compound  symmetry  method  result
K₂Nd₂Sb₂O  I4/mmm, No. 139  PBEsol  ρ_calc 4.82 g/cm^3; decomposition energy ΔEd (compound minus competing phases) 58 meV atom⁻¹; D(EF) 0.22 per eV per atom
CaLaRh₂Al  Imm2, No. 44  r2SCAN  maximum ρλ over the transport axes 33.0 ×10⁻¹⁶ Ω m²